Simulation summary

Boltzmann equation in r²SCAN gives Cu4FeGe2S7 in C2, no. 5 (remark: without scattering by spins) a lattice thermal conductivity anisotropy ratio κ_max/κ_min at 300 K (BTE, r2SCAN) of 1.09, a 300 K lattice thermal conductivity (LTC) in the lowest-κ direction from r2SCAN Boltzmann transport calculations of 6.92 W/m-K and a κl,avg at T = 300 K (r²SCAN) of 7.16 W/m-K.
r2SCAN meta-GGA predicts that Li4SrCaSi2O8 in Pbcm, no. 57 has a mean atoms-in-molecules (AIM) basin volume for Li of 2.9 Å³, a mean atoms-in-molecules (AIM) basin volume for Sr of 16.1 Å³, a mean atoms-in-molecules (AIM) basin volume for Ca of 11.9 Å³, a mean atoms-in-molecules (AIM) basin volume for Si of 2.8 Å³ and a mean atoms-in-molecules (AIM) basin volume for O of 15.9 Å³.
r2SCAN meta-GGA gives Ti3S4 in C2/m, no. 12 an enthalpy of formation of -1.63 eV per atom.
r2SCAN meta-GGA gives LaTc2Ge2 in C2/m a magnetic moment of 0.00 μB per atom.
HSE06 hybrid DFT predicts that a (0 1 0)-oriented K3OCl surface in Pnma, no. 62 (terminated by KCl over K, from the bulk band edges) has a surface IP of 3.20 eV.
DFT-LDA gives a (1 0 1)-oriented WNi4 surface in I4/m, no. 87 (11.9-Å-thick slab) an E_vac − EF of 5.07 eV.
r²SCAN+U gives Ca6Co5O15 in C2, no. 5 an enthalpy of formation of -2.13 eV per atom.
GGA-PBEsol predicts that AgCd2InSe2S2 in Fmm2, no. 42 has a K0 of 57 GPa.
r2SCAN meta-GGA gives Ba2TbNbO6 in I4/m an occupation n_2p per O atom of 5.1 and an O 2p-band center vs. VBM (occupied states) of -1.56 eV.
r²SCAN+U predicts that CuSc2B4O10 in P2_1/c, no. 14 has a mean Cu spin magnetic moment including the spin polarization it induces of 1 μ_B.
MGGAC predicts that Ag4Al3 in Immm, no. 71 has a theoretical energy band gap of 0.00 eV.
r2SCAN meta-GGA predicts that CrIr2 in Fmmm, no. 69 has a N(E) within ~0.4 eV of EF of 0.907 states/eV per atom and a maximum phonon frequency at Γ (simulation cell) of 274.7 cm⁻¹.
r²SCAN+D4 predicts that a calcium-for-rubidium substitution in RbTe in Pbam, no. 55 (substitution level 1/16) has a net μ_spin per cell of 1 μ_B and a largest single-site spin moment (m_max) of 0.174 μ_B.
r²SCAN+rVV10 gives FePd2Se6 in C2/m a largest magnetic moment from the spin density integrated over an atomic sphere of 2.38 μ_B.
r2SCAN meta-GGA predicts that the (101) surface of ErZrSb in I4/mmm (ending in Sb over Zr) has an E_vac − EF of 4.26 eV.
HSE06 hybrid DFT gives N on O's site in amorphous Nb2O5 (mean over sites, Fermi level at the valence band's top, against N2 molecules and O2 molecules) (remark: this method failed its lab check; a learned potential made the glass) a formation energy E^f[X^q] at q = +1 of 2.15 eV, a formation energy E^f[X^q] at q = 0 of 5.16 eV and a formation energy E^f[X^q] at q = -1 of 6.88 eV.
r²SCAN+U predicts that BaNi(SO4)2 in C2/m, no. 12 has an occupation n_5p per Ba atom of 6.0, a Ba 5p-band center vs. VBM (occupied states) of -10.63 eV, an occupation n_3d per Ni atom of 8.2, a Ni 3d-band center vs. VBM (occupied states) of -2.25 eV, an occupation n_3p per S atom of 1.2 and a S 3p-band center vs. VBM (occupied states) of -6.33 eV.
r2SCAN meta-GGA gives Ni3Ti-type HfPd3 a percentage change in lattice constant a for a volume change of 1% of 0.33 and a Δc/c0 in percent at a ΔV/V0 of 1% of 0.33.
r2SCAN meta-GGA gives Ca2LaGa6 in P6/mmm, no. 191 a principal component of the electric field gradient at the calcium site of 0.43 ×10²¹ V/m², an EFG asymmetry parameter η at the Ca site of 0.00, an unsigned quadrupole coupling constant (QCC) of Ca of 0.429 MHz, a highest NQR transition frequency for Ca of 0.092 MHz, a principal component of the electric field gradient at the gallium site of -2.93 ×10²¹ V/m² and an EFG asymmetry parameter η at the Ga site of 0.93.
r2SCAN meta-GGA predicts that a vacancy of O next to a vacancy of Sn in rutile SnO2 in P42/mnm (remark: v_O–v_Sn can rearrange into a lower defect; v_Sn can rearrange into a lower defect) has an association energy for (V_O-V_Sn)^- formed from V_O^2+ + V_Sn^3- (positive means attraction) of 4.21 eV and an association energy for (V_O-V_Sn)^2- formed from V_O^+ + V_Sn^3- (positive means attraction) of 4.54 eV.
r²SCAN+rVV10 predicts that the (1 2 -1) surface of TiP2O7 (titanium(IV) pyrophosphate) in P2_1/c, no. 14 has a γ_surf of 0.95 J m-2.
r²SCAN+U gives CoTiV4O12 in C2 (remark: without LO-TO splitting) a maximum zone-center phonon frequency (no LO-TO splitting) of 931 cm⁻¹.
optB88-vdW gives Ge2ZrF8 in C2/m, no. 12 ([010] axis strained uniaxially by -0.5%) a theoretical energy band gap of 4.26 eV.
r2SCAN meta-GGA gives Pr2Rh3Ge5 in Ibam, no. 72 a mean atoms-in-molecules (AIM) basin volume for Pr of 19.8 Å³, a mean atoms-in-molecules (AIM) basin volume for Rh of 19.5 Å³ and a mean atoms-in-molecules (AIM) basin volume for Ge of 17.4 Å³.